When 237Np Mössbauer spectroscopy of HfNpSe4 (space group Imma) is calculated with r2SCAN+rVV10, the neptunium isomer shift referenced to NpAl2 is 0.00 mm/s.

We ran r2SCAN on 237Np Mössbauer spectroscopy of NpCo2Rb2S4 (space group C2/m) and found that its neptunium isomer shift referenced to NpAl2 is 15 mm/s.